Formula	Symmetry	Theory	Result
Rh4Pd5Ge4	I4/m	DFT-r2SCAN	unit cell volume 381.2 Å³; number of formula units Z 2
Mg2Cd3O5	I-4m2	vdW-DF-cx	unit cell volume (20 atoms) 292.2 Å³